DFT results

When Cmc21 HfGeTe4(010) on F-43m AlAs(110) is calculated with r²SCAN+rVV10, the work of interfacial separation is 0.348 J/m^2, the minimum distance across the interface d_min is 2.96 Å and the interface dipole (ID) is -0.630 eV.
When an I4₁/amd HfSiO₄(101)/Pa3̄ RuTe₂(110) stack is calculated with r²SCAN+rVV10, the work of interfacial separation is 0.66 J/m^2, the minimum distance across the interface d_min is 2.17 Å and the interface dipole (ID) is -0.65 eV.
We ran r²SCAN+rVV10 on Fd-3m Si(100) on Fm-3m MgO(100) and found that its work of interfacial separation is 0.656 J/m^2, its minimum distance across the interface d_min is 1.73 Å and its interface dipole (ID) is 2.03 eV.
We ran r²SCAN+rVV10 on an I23 Bi₁₂GeO₂₀(110)/Pnma YAlO₃(100) stack and found that its work of interfacial separation is 1.17 J/m^2, its minimum distance across the interface d_min is 1.88 Å and its interface dipole (ID) is -0.707 eV.
We ran r²SCAN+rVV10 on a P4̄m2 AlGaAs₂(112) [zincblende (110)]/P4̄m2 InGaP₂(100) [zincblende (110)] stack, fit 4 and found that its work of separation (WoS) is 1.90 J/m^2, its closest atomic contact across the interface is 2.35 Å and its interfacial dipole step Δ_dip is -0.18 eV.
We ran r²SCAN+rVV10 on a P3̄m1 Ta₂C(0001)/Pm3̄m MgAg(111) stack and found that its work of interfacial separation is 2.99 J/m^2, its minimum distance across the interface d_min is 2.67 Å and its ΔΦ (Ta₂C relative to MgAg) is 1.14 eV.
When the ZrN(110)–Au(001) interface is calculated with r²SCAN+rVV10, the work of separation (WoS) is 2.73 J/m^2, the adhesion work (no more than twice the surface energy of the metal) is 2.73 J/m^2, the contact angle is 16.8 ° and the interfacial spacing d is 2.28 Å.
We ran r²SCAN+rVV10 on the CaO(001)–W(110) interface (remark: this method failed a lab check: a work of adhesion's change between two substrates) and found that its work of separation (WoS) is 1.12 J/m^2, its adhesion work (no more than twice the surface energy of the metal) is 1.12 J/m^2 and its contact angle is 136 °.
We ran r²SCAN+rVV10 on R-3m PtCoO2(01-12) on R-3m LiPb(11-20) and found that its work of interfacial separation is 2.07 J/m^2, its minimum distance across the interface d_min is 1.93 Å and its ΔΦ (PtCoO₂ relative to LiPb) is 1.21 eV.
We ran r²SCAN+rVV10 on a P6₃mc CdS(101̄0)/C2/m As₂Te₃(100) stack and found that its work of interfacial separation is 0.25 J/m^2, its minimum distance across the interface d_min is 3.09 Å and its interface dipole (ID) is 0.69 eV.
We ran r²SCAN+rVV10 on a Fm3̄m Ni(111)/P2₁/m MoTe₂(001) stack and found that its work of interfacial separation is 1.49 J/m^2, its minimum distance across the interface d_min is 2.46 Å and its ΔΦ (Ni relative to MoTe₂) is 0.35 eV.
We ran r²SCAN+rVV10 on a Pm3̄m TiRu(100)/P2₁/c Ag₂SiS₃(001) stack (remark: this method failed a lab check: work of separation) and found that its work of interfacial separation is 2.32 J/m^2.